DFT results

Crystal & Space group & Case & Method & Remark & Result \\
\hline
NaEuP2S6 & P-1 & - & hybrid DFT (HSE06) & - & theoretical direct band gap 0.46 eV \\
amorphous Zr$_{0.8}$Hf$_{0.2}$O$_{2}$ in contact with gallium nitride & - & - & r²SCAN with hybrid band edges & a learned potential made the glass & hole tunneling barrier 1.147 eV \\
AlPt$_{2}$Zr & #194 & - & DFT (r2SCAN) & - & L* value 69; CIE a* 0.00; CIELAB b* -11; chroma in the CIE L*a*b* colour space 11 \\
Cd$_{6}$S$_{2}$Se$_{3}$Te & #157 & - & SCAN+rVV10 & - & theoretical maximum gap around the Fermi energy 1.112 eV; theoretical E$_{gap}$ (HOMO-LUMO) 1.112 eV \\
I$_{4}$MgTa & #166 & - & DFT (LDA) & - & electronic DOS in a window of about ±0.2 eV centered on the Fermi energy 0.394 states/eV per atom \\
MgPt$_{4}$Zn$_{2}$Zr & #123 & - & DFT (r2SCAN) & - & volume per atom 15.7 Å^3/atom \\
CuO$_{6}$PoRa$_{2}$ & #225 & neutral O vacancy (V$_{O}$), periodic cell with 40 atoms & DFT (r2SCAN) & - & electronic DOS in a window of about ±0.4 eV centered on the Fermi energy 0.199 states/eV per atom \\
MgO$_{8}$Zn$_{7}$ & #8 & 600 K & DFT (r2SCAN) & - & percentage ratio of third-order to harmonic forces under classical thermal sampling 30; percentage contribution of four-phonon processes to the scattering of heat-carrying phonons 19 \\
F$_{5}$IrRb & #15 & - & hybrid DFT (HSE06) & - & max. abs. magnetic moment per Ir atom (within atomic spheres) 0.52 μ_B \\
F$_{6}$NiPt & #148 & temperature: 300, mass of: Pt, mass: 72.6 & Boltzmann equation in r²SCAN, with Pt's mass set to 72.6 & without scattering by spins & Tr(κ$_{ph}$)/3 at T = 300 K from the phonon Boltzmann equation at the r2SCAN level, with one atomic species assigned a different mass 12.59 W/(m K); r2SCAN Boltzmann-transport lattice thermal conductivity κ$_{l}$ along the best-conducting direction at 300 K after mass substitution on one element 16.64 W/(m K); lowest directional κ$_{L}$ at 300 K (r2SCAN, phonon BTE, mass of one element altered) 10.56 W/(m K); r2SCAN-BTE phonon thermal conductivity anisotropy factor (highest/lowest direction) at 300 K after changing the atomic mass of one element 1.58; r2SCAN BTE isotope-pure κ$_{ph}$ at T = 300 K, averaged over directions, with one element assigned a different mass 12.64 W/(m K); κ$_{ph}$,a (300 K, r2SCAN BTE, modified mass for one atomic species) 10.56 W/(m K) \\
Li5V12O30 & C2/m & - & DFT (r2SCAN) & the magnetic order is undecided & maximum atomic magnetic moment μ$_{max}$ 0.43 μ_B; μ$_{0M}$ 0.11 T; absolute DOS spin polarization at E$_{F}$ 100 %; E(lowest non-FM order) − E(FM) 0.0 meV per magnetic atom \\
Ca$_{2}$CuF$_{6}$ & #136 & - & hybrid DFT (HSE06) & - & theoretical direct band gap 4.48 eV \\
LaRhH2 & P4/mmm & - & DFT (r2SCAN) & - & plasma frequency 5.54 eV; square root of the mean-square Fermi velocity 6.57 ×10⁵ m/s; bulk resistivity × electron mean free path 11.0 ×10⁻¹⁶ Ω m²; ħω_p,min 4.02 eV; largest principal plasma frequency 6.16 eV; ρλ product along the best axis 9.33 ×10⁻¹⁶ Ω m² \\
B1 magnesia & - & complex of an Al dopant on a Mg site and a B dopant on a Mg site (Al$_{Mg}$–B$_{Mg}$) & hybrid DFT (HSE06) & Al_Mg–B_Mg(-1) has rearranged away from the named sites; Al_Mg–B_Mg can rearrange into a lower defect & net magnetic moment of the defect with charge -1 1 μ_B \\
Na4CdU3N8 & R-3m & - & DFT (r2SCAN) & - & theoretical SOC-corrected band gap 0.89 eV \\
V3Co & Pm-3n & - & DFT (r2SCAN) & - & vibrational Helmholtz energy A$_{vib}$ at 50 K 43 meV/atom; vibrational Helmholtz energy A$_{vib}$ at 100 K 42 meV/atom; vibrational Helmholtz energy A$_{vib}$ at 200 K 31 meV/atom; vibrational Helmholtz energy A$_{vib}$ at 298 K 11 meV/atom; vibrational Helmholtz energy A$_{vib}$ at 600 K -93 meV/atom; vibrational Helmholtz energy A$_{vib}$ at 1000 K -290 meV/atom \\
TiPd5Al & P4/mmm & - & DFT (r2SCAN) & - & reflectivity (450 nm) 69 %; reflectivity (550 nm) 66 %; reflectivity (633 nm) 61 %; reflectivity (650 nm) 61 % \\
H$_{6}$Tc$_{2}$Th & #62 & - & hybrid DFT (HSE06) & - & formation energy -0.32 eV/atom \\
BiS$_{2}$ (bismuth disulfide) & #12 & 300 K & r²SCAN+rVV10 & - & upper cut-off frequency enclosing 50% of the integrated spectral thermal conductivity κ(ω) for 100 nm grains 39 cm^-1; upper cut-off frequency enclosing 90% of the integrated spectral thermal conductivity κ(ω) for 100 nm grains 176 cm^-1 \\
InMg$_{2}$Sn$_{2}$Sr & #164 & - & DFT (r2SCAN) & metallic, and in good metals electrons carry most of the heat & Pugh's ratio B/G 4.40; compressional wave velocity 3.19 km/s; speed of sound (transverse waves) 1.33 km/s; average sound velocity 1.51 km/s; Debye temperature T$_{D}$ 149 K; minimum lattice contribution to the thermal conductivity 0.36 W/(m K) \\
cadmium telluride (110) contacted by ZrRu(110) & - & - & r²SCAN+rVV10 with HSE06 band edges & this method failed a lab check: a barrier's change between two metals on one substrate & n-type Schottky barrier 0.0533 eV; p-type Schottky barrier 1.24 eV \\
O$_{5}$SiSn$_{2}$Zn & #4 & - & r²SCAN+rVV10 & - & volume per atom 14.9 Å^3/atom \\
BaBiNiO$_{6}$ & #149 & - & WC & - & electronic DOS in a window of about ±0.2 eV centered on the Fermi energy 0.911 states/eV per atom; spin polarization ratio near the Fermi energy -80.53 %; largest local spin magnetic moment μ$_{spin}$ 0.259 μ_B \\
Ga$_{2}$SeSi & #122 & - & MACE-MPA-0+D3(BJ) (machine-learned potential) & - & formation energy -0.20 eV/atom \\